Simulation summary

NaZn3GaSe5 (P213)
functional: r2SCAN+rVV10
shear modulus of elasticity: 25 GPa
Young's modulus E: 64 GPa

tetragonal PtMnZr₂ (P4/mmm, no. 123)
functional: r²SCAN
real dielectric function ε1(633 nm): -7.8
imaginary part of the relative permittivity at 633 nm: 17

orthorhombic Ni₅HfO₁₀B₂ (Pnma, no. 62)
functional: r2SCAN+U
shear modulus of elasticity: 80.7 GPa
Young's modulus E: 211 GPa
ν: 0.30
density ρ: 6.17 g cm⁻³
bulk modulus under hydrostatic loading: 177 GPa
universal elastic anisotropy index: 0.56

tetragonal GaPt₂SrSi (P4/nmm, no. 129)
functional: r²SCAN
optical reflectivity R at 450 nm: 58 %
optical reflectivity R at 550 nm: 59 %
optical reflectivity R at 633 nm: 64 %
optical reflectivity R at 650 nm: 65 %

Na2TbMoO4(PO4) (Ibca)
functional: r²SCAN
mh* (∥ b): 11 m₀
hole eff. mass (a direction): 13 m₀
hole effective mass along c: 14 m₀

KCoZnH6 (P312)
functional: r²SCAN
electron effective mass in the ab plane: 1.2 m₀
electron mass parallel to the c-axis: 1.5 m₀

Mg₂SiO₄ (101)/Zn₂SnO₄ (101) [spinel (111)] heterojunction
functional: r2SCAN+rVV10 with HSE06 band edges
VBO (film − the substrate): -0.68 eV
CBO (film − the substrate): 3.29 eV

AcPaSi2O8 (I-4m2)
functional: r2SCAN shifted to the HSE06 gap + spin-orbit coupling
static index of refraction (electronic only): 1.90
high-frequency dielectric constant: 3.59
optical constant n at 589 nm: 1.94
optical birefringence (λ → ∞): 0.084
birefringence value (Δn) at λ = 589 nm: 0.088
reciprocal dispersive power: 26

Ca4NiGe3 (C2/m)
functional: r²SCAN
formation energy per atom: -0.59 eV per atom

NbWPd8 (P4/m)
functional: PBEsol
formation energy per atom: -0.26 eV per atom

AgCoSe4 (P2/m)
functional: r²SCAN
hyperbolic bandwidth: 0.00 eV
average interband ε₂ between 800 and 2500 nm: 21

BaSrIrO4 (I4mm)
functional: r²SCAN
size of the Sr NMR quadrupolar coupling CQ: 10.6 MHz
maximum strontium nuclear quadrupole resonance (NQR) frequency: 1.77 MHz

Ba2Sr2SSe3 (Pmmm)
functional: PBEsol
remark: doubtful
me*: 0.39 m₀

tetragonal Al₂Os (I4/mmm, no. 139), at a temperature of 300 K
functional: r²SCAN
median mean free path of heat carriers: 67 nm
median vg of heat-carrying phonons: 3.4 km s⁻¹
median lifetime of the phonons responsible for heat conduction: 19 ps

tetragonal Au₂NdSi₂ (I4/mmm, no. 139)
functional: r²SCAN
absorptive part of the interband relative permittivity at 3 eV: 18
absorptive part of the interband relative permittivity at 5 eV: 6.6

tetragonal Ti₂Eu₂SrO₇ (I4/mmm, no. 139)
functional: r²SCAN
calculated smallest direct gap: 0.16 eV

monoclinic CrMn₃MgO₈ (C2/m, no. 12)
functional: r²SCAN
mean Cr spin magnetic moment including the spin polarization it induces: 2.87 μ_B

tetragonal RhFeMg (P4/nmm, no. 129)
functional: r²SCAN
net magnetic moment μ: 1.17 μB per atom

PrCo2P2 (I4/mmm), (101) surface, ending in P over Co
functional: r²SCAN
remark: 4f moments left out
m_loc of the uppermost Co sites: 0.14 μ_B

C21H14F2O2 (P-1)
functional: r2SCAN+rVV10
me*: 6.50 m₀

Sc6Ni5Ga (Cmmm)
functional: r²SCAN
spectral position of the reflectivity minimum: 600 nm
reflectance at the dip minimum: 33 %

MoO(PO4) (P4/n)
functional: HSE06, on the structure from r2SCAN+U+rVV10, of the electrons alone, at long wavelengths
optical anisotropy Δn: 0.062
RI: 1.958

monoclinic AlK₃O₃ (C2/m, no. 12), hole transport
functional: r2SCAN + spin-orbit coupling
remark: The holes are so heavy that they may hop rather than move in bands, which the calculation assumes
absolute Seebeck coefficient S(T = 600 K) at doping level N = 1e+18 cm⁻³: 845 uV/K
absolute Seebeck coefficient S(T = 600 K) at doping level N = 1e+19 cm⁻³: 647 uV/K
absolute Seebeck coefficient S(T = 600 K) at doping level N = 1e+20 cm⁻³: 449 uV/K
absolute Seebeck coefficient S(T = 600 K) at doping level N = 1e+21 cm⁻³: 250 uV/K

monoclinic Zn₂AuCa₈ (C2/m, no. 12)
functional: r²SCAN
number of electrons in occupied 5d states per Au atom: 9.8
Au 5d-band center vs. EF (occupied states): -4.62 eV
number of electrons in occupied 3d states per Zn atom: 10
Zn 3d-band center vs. EF (occupied states): -7.02 eV